MnSc$_2$VO$_6$ (P1)
functional: r²SCAN+U
hull distance: 46 meV/atom
theoretical density: 4.35 g/cm³

Ca2CuSi (Fm-3m)
functional: TM
DOS within ~0.2 eV of E$_F$: 0.439 states/eV per atom
average Fermi velocity: 5.160 10⁵ m/s

C$_8$H$_6$O$_5$Zn (C2/c)
functional: r²SCAN+rVV10
remark: without LO-TO splitting
highest phonon wavenumber at q = 0 (without LO–TO splitting): 3331 cm-1

Pt$_3$AuSb$_8$ (R-3)
functional: r2SCAN
second-order elastic constant C$_{11}$: 173 GPa
second-order elastic constant C$_{12}$: 65.4 GPa
second-order elastic constant C$_{13}$: 76.1 GPa
second-order elastic constant C$_{33}$: 169 GPa
second-order elastic constant C$_{44}$: 66.8 GPa
second-order elastic constant C$_{14}$: 15.9 GPa

InGa2N2As (P3m1), +3.6% biaxial strain in the (10-10) plane
functional: PBEsol
calculated energy gap: 0.00 eV

In$_4$As$_3$S (I-42m)
functional: r²SCAN+rVV10
bulk modulus: 53 GPa

CdSb$_2$H$_4$F$_{16}$ (P-1)
functional: r²SCAN+rVV10 shifted to the HSE06 gap
long-wavelength index of refraction: 1.44
optical dielectric constant: 2.06
index of refraction at 589 nm: 1.44
Δn (long-wavelength limit): 0.033
birefringence Δn at 589 nm: 0.034
Abbe number: 86

NaZnO (C2/m)
functional: r2SCAN
electron effective mass along [010]: 0.24 m0
effective mass of electrons along the crystallographic c axis: 1.0 m0
effective mass of electrons normal to the (100) plane: 4.0 m0

CaGa2 (P63/mmc)
functional: r²SCAN+rVV10
net magnetization: 0.00 Bohr magnetons per atom

Ca$_2$TiSnSi$_2$O$_{10}$ (P-1), fluorine atom occupying an oxygen lattice site (F$_\text{O}$), Wyckoff 2i, x = 0.27, y = 0.39, z = 0.6, growth conditions giving the defect its lowest formation energy
functional: r²SCAN with HSE06 band edges
remark: further charges may be stable
formation energy at the VBM for charge state +1: -2.13 eV
formation energy at the VBM for charge state 0: 1.77 eV
formation energy at the VBM for charge state -1: 7.57 eV

Sr$_2$HfTiO$_6$ (Fm-3m)
functional: r2SCAN
hull distance: 23 meV/atom
E$_{coh}$: 6.70 eV per atom
theoretical density: 6.41 g/cm³
formation energy with SOC: -3.529 eV per atom

tetragonal Na2PSe4Tl (I-42m)
functional: LDA
atomic volume: 25.8 A^3/atom